Ga4ZnPd3La2 in P-4m2, tetragonal
functional: DFT (r2SCAN)
V_zz(La): 6.03 ×10²¹ V/m²
η_Q(La): 0.04
magnitude of e²qQ/h at the La site: 30.0 MHz
highest NQR transition frequency for La: 6.44 MHz
V_zz(Zn): -1.49 ×10²¹ V/m²
η_Q(Zn): 0.00

ZnRh3Mg2 in Cmmm, orthorhombic
functional: DFT (r2SCAN)
V_zz(Mg): 0.07 ×10²¹ V/m²
η_Q(Mg): 0.91
magnitude of e²qQ/h at the Mg site: 0.323 MHz
highest NQR transition frequency for Mg: 0.087 MHz
V_zz(Zn): 0.43 ×10²¹ V/m²
η_Q(Zn): 0.99